First-principles data

Al2CuGaGe2Sc3 in Amm2 by r2SCAN -> unit-cell volume (18 atoms) 308.7 Å³
ZrTa5Nb4 in P4/mmm by r2SCAN -> unit cell volume (10 atoms) 185.4 Å³
LaPdZn in P6_3/mmc by r2SCAN -> cell volume V 135.1 Å³, number of formula units Z 2
PdPtSr in Imma by PET-OMat-S (machine-learned potential) -> volume of the unit cell (Z = 4) 246.9 Å³, volume per atom 20.58 Å³
CaGaPt in P-6m2 by PBEsol -> volume of the conventional unit cell (3 atoms) 62.27 Å³
Al22La3Y3 in Cm by r2SCAN -> unit cell volume 1129 Å³, number of formula units Z 2
zircon O4ScV by r2SCAN+rVV10 -> cell volume 279.1 Å³, number of formula units Z 4
Li4Mg in R-3m by r2SCAN -> unit cell volume (hexagonal axes) 316.8 Å³, number of atoms in the cell 15
AgFPoRa in P4/nmm by PET-MAD-S 1.6 (machine-learned potential) -> cell volume 228.7 Å³, number of atoms in the cell 8, volume per atom 28.59 Å³
ordered Mo0.5W0.5Si2 in P4/nmm by PBEsol -> unit cell volume 160.0 Å³, number of atoms in the cell 12
CaPPt in Pmc2_1 by HSE03 -> volume of the conventional unit cell 237.1 Å³, number of formula units Z 4, volume per atom 19.76 Å³
F2OS in Pca2_1 by PET-OMAD-S+D3(BJ) (machine-learned potential) -> volume of the unit cell (16 atoms) 270.8 Å³
CrHf2Pt in P4/mmm by PBEsol -> volume of the unit cell 66.96 Å³, number of formula units Z 1
ScMnCo4 in F-43m by GAM -> volume of the unit cell 324.3 Å³, number of atoms in the cell 24
Fe9PtSn2 in Cmmm by PBEsol -> unit cell volume (Z = 2) 308.2 Å³, volume per atom 12.84 Å³
BLi2Pd3 in P4_332 by vdW-DF3-opt2 -> cell volume V 310.6 Å³, number of atoms in the cell 24, volume per atom 12.94 Å³